HSE run on RhAsO4 in I41md finished: electronic permittivity = 5.80, refractive index = 2.41, birefringence = 0.285, reflectance below the gap = 0.171, electronic polarisability = 8.81 Å³ per formula unit
r²SCAN run on Ba3W2O9 in R-3m (remark: has imaginary modes) finished: electronic permittivity = 4.49, refractive index = 2.12, birefringence = 0.133, reflectance below the gap = 0.129, electronic polarisability = 25.5 Å³ per formula unit, highest polar longitudinal frequency = 882 cm-1